Computed values

According to SevenNet-0 (machine-learned potential), InTaO4 (P-4m2) has a conventional cell volume of 69.08 Å³ and a number of atoms in the cell of 6.
According to r2SCAN-L, HfFeRhIn (F-43m) has a conventional cell volume of 254.8 Å³ and a number of formula units Z of 4.
At the r2SCAN meta-GGA level, GeSi4C4Sn (I-4) shows a conventional cell volume of 262.5 Å³ and a number of atoms in the cell of 20.
According to r2SCAN meta-GGA, Bi2O2Se (I4/mmm) has a conventional cell volume of 186.5 Å³, a number of formula units Z of 2 and a volume per atom of 18.65 Å³.
According to PBE0, rock-salt CaO (Fm-3m) has a conventional cell volume (8 atoms) of 110.4 Å³.
At the MACE-MPA-0 (machine-learned potential) level, Ti4Nb2CN5 (P-3m1) shows a conventional cell volume (Z = 1) of 120.4 Å³.
At the DFT (PBEsol) level, NaYO2 (R3m) shows a conventional cell volume (hexagonal axes) of 169.4 Å³ and a number of formula units Z of 3.
At the MACE-MPA-0 (machine-learned potential) level, AuIn3 (Immm) shows a conventional cell volume (8 atoms) of 202.7 Å³.
At the WC level, CaLaZn (I4mm) shows a conventional cell volume of 170.3 Å³ and a number of formula units Z of 2.
At the r2SCAN meta-GGA level, LaPtSn3 (I4mm) shows a conventional cell volume (Z = 2) of 258.2 Å³ and a volume per atom of 25.82 Å³.
At the r2SCAN+rVV10 level, NaGaSe2 (Fdd2) shows a conventional cell volume of 798.1 Å³ and a number of formula units Z of 8.
At the r2SCAN+rVV10 level, BiAu3I6 (R3) shows a conventional cell volume (hexagonal axes) of 1107 Å³ and a number of formula units Z of 3.